* δ-TaNi3(001) on top of tetragonal BiOF(001): r2SCAN+rVV10 (remark: this method failed a lab check: work of separation) ideal work of separation (W_sep) 0.866 J/m2
* P63/mmc CuScO2(11-20) on F-43m ZnSe(100): r2SCAN+rVV10 ideal work of separation (W_sep) 0.975 J/m2, shortest distance across the interface 1.98 angstrom, interface dipole barrier -1.29 eV
* cubic InP(110) on top of hexagonal CuAlO2(10-10), fit 2: r2SCAN+rVV10 ideal work of separation (W_sep) 0.667 J/m2, shortest distance across the interface 2.15 angstrom, interface dipole barrier 0.523 eV
* monoclinic Pd7Se2(100) on top of orthorhombic Cu3Ge(100): r2SCAN+rVV10 ideal work of separation (W_sep) 2.54 J/m2, shortest distance across the interface 2.40 angstrom, work function of the film minus that of the substrate 0.10 eV
* orthorhombic SrGa2Te4(010) on top of rhombohedral SnSb2Te4(0001): r2SCAN+rVV10 ideal work of separation (W_sep) 0.30 J/m2, shortest distance across the interface 3.36 angstrom, interface dipole barrier -0.44 eV
* pyrite-type PtAs2(100) on top of tetragonal CuBSe2(110): r2SCAN+rVV10 ideal work of separation (W_sep) 0.78 J/m2, shortest distance across the interface 2.08 angstrom, interface dipole barrier 0.48 eV
* rhombohedral KPrS2(0001) on top of tetragonal Bi2O2Te(112): r2SCAN+rVV10 ideal work of separation (W_sep) 0.58 J/m2, shortest distance across the interface 2.57 angstrom, interface dipole barrier -2.58 eV
* GeO2(100) (rutile structure) with a Ru(0001) overlayer: r2SCAN+rVV10 (remark: this method failed a lab check: a work of adhesion's change between two substrates) separation work 1.62 J/m2, W_adh (upper limit 2 × metal surface energy) 1.62 J/m2, wetting angle 120 °
* monoclinic HfZrO4(001) [ferroelectric hafnia (100)] on top of orthorhombic Ca2Si(001): r2SCAN+rVV10 ideal work of separation (W_sep) 1.31 J/m2, shortest distance across the interface 2.30 angstrom, interface dipole barrier 1.15 eV
* P4/mmm NbRu(110) on Fddd TiGe2(010): r2SCAN+rVV10 ideal work of separation (W_sep) 3.56 J/m2, shortest distance across the interface 2.34 angstrom, work function of the film minus that of the substrate -0.178 eV
* Fe2P-type Pd2Si(11-21) on top of trigonal La2O3(01-11): r2SCAN+rVV10 (remark: this method failed a lab check: work of separation) ideal work of separation (W_sep) 1.26 J/m2
* I-42d AgAlTe2(110) on I-42d ZnSnSb2(110): r2SCAN+rVV10 ideal work of adhesion 1.02 J/m2, minimum film–substrate interatomic distance 2.65 angstrom, interface dipole potential step 0.05 eV
* antiferroelectric PbZrO3(001) on top of tetragonal CdGeAs2(100): r2SCAN+rVV10 ideal work of separation (W_sep) 1.08 J/m2, shortest distance across the interface 1.80 angstrom, interface dipole barrier -0.709 eV
* P4/mmm TaRu(101) on I4/mcm CuAl2(101): r2SCAN+rVV10 ideal work of separation (W_sep) 3.85 J/m2, shortest distance across the interface 2.45 angstrom, work function of the film minus that of the substrate -0.0396 eV
* C49 ZrSi2(001) on top of monoclinic Nb2O5(100): r2SCAN+rVV10 (remark: this method failed a lab check: work of separation) ideal work of separation (W_sep) 1.32 J/m2
* cubic ErAuSn(100) on top of cubic RbBr(100): r2SCAN+rVV10 ideal work of separation (W_sep) 0.62 J/m2, shortest distance across the interface 3.13 angstrom, interface dipole barrier 2.44 eV
* hexagonal MoS2(0001) on top of t-ZrO2(101): r2SCAN+rVV10 ideal work of separation (W_sep) 0.355 J/m2, shortest distance across the interface 2.95 angstrom, interface dipole barrier 0.0416 eV
* cubic VH2(110) on top of cubic InAs(110): r2SCAN+rVV10 (remark: this method failed a lab check: work of separation) ideal work of separation (W_sep) 1.19 J/m2
* fluorite-type PtIn2(110) on top of monoclinic NbSb2(001): r2SCAN+rVV10 ideal work of separation (W_sep) 2.11 J/m2, shortest distance across the interface 2.68 angstrom, work function of the film minus that of the substrate 0.76 eV
* P-421c Pd4S(001) on Fm-3m PaN(100): r2SCAN+rVV10 ideal work of separation (W_sep) 3.96 J/m2, shortest distance across the interface 2.15 angstrom, work function of the film minus that of the substrate 1.96 eV
* I4/mmm Mn2Au(001) on R-3m SrNiF6(11-20): r2SCAN+rVV10 (remark: this method failed a lab check: work of separation) ideal work of separation (W_sep) 3.78 J/m2
* Fm-3m Ag(100) on Fm-3m LiBr(100): r2SCAN+rVV10 (remark: this method failed a lab check: work of separation) ideal work of separation (W_sep) 0.406 J/m2
* delafossite PtCoO2(0001) on top of hexagonal Zr(0001): r2SCAN+rVV10 ideal work of separation (W_sep) 7.15 J/m2, shortest distance across the interface 2.50 angstrom, work function of the film minus that of the substrate 0.926 eV
* cubic RbF(100) on top of cubic PbTe(100): r2SCAN+rVV10 ideal work of separation (W_sep) 0.247 J/m2, shortest distance across the interface 2.38 angstrom, interface dipole barrier -1.28 eV
* MgGa2O4(001) (spinel type) with a Cu(111) overlayer: r2SCAN+rVV10 (remark: this method failed a lab check: a work of adhesion's change between two substrates) separation work 0.82 J/m2, W_adh (upper limit 2 × metal surface energy) 0.82 J/m2, wetting angle 124 °
* cubic HfPdSn(110) on top of SiC(110) [F-43m]: r2SCAN+rVV10 ideal work of separation (W_sep) 3.07 J/m2, shortest distance across the interface 2.18 angstrom, interface dipole barrier -0.81 eV
* Fm-3m PbS(110) on F-43m InAs(110), fit 3: r2SCAN+rVV10 ideal work of separation (W_sep) 0.944 J/m2, shortest distance across the interface 2.58 angstrom, interface dipole barrier -0.555 eV
* cubic SrS(100) on top of tetragonal GeO2(100), fit 3: r2SCAN+rVV10 ideal work of separation (W_sep) 0.357 J/m2, shortest distance across the interface 3.03 angstrom, interface dipole barrier -0.877 eV
* cubic Pd3Sn(111) on top of hexagonal Ti(0001): r2SCAN+rVV10 ideal work of separation (W_sep) 4.46 J/m2, shortest distance across the interface 2.68 angstrom, work function of the film minus that of the substrate -0.03 eV
* cubic LaPd3(100) on top of orthorhombic Ba2ZnAs2(010): r2SCAN+rVV10 (remark: this method failed a lab check: work of separation) ideal work of separation (W_sep) 1.61 J/m2
* cubic GeTe(110) on top of rhombohedral Ba2NF(10-14): r2SCAN+rVV10 ideal work of separation (W_sep) 1.20 J/m2, shortest distance across the interface 1.87 angstrom, interface dipole barrier 2.89 eV
* Fm-3m SrF2(110) on P-4m2 AlGaAs2(100) [zincblende (110)]: r2SCAN+rVV10 ideal work of separation (W_sep) 1.09 J/m2, shortest distance across the interface 1.81 angstrom, interface dipole barrier -3.25 eV